Simulation summary

Within r2SCAN + SOC, HgGa2Cl8 (C2/m) is found to have a spin-splitting energy ΔE (VB) of 0.00 meV, a valence-band spin-splitting coefficient α of 0.00 eV Å, a CB spin splitting of 0.00 meV and a CB spin-splitting coefficient α of 0.00 eV Å.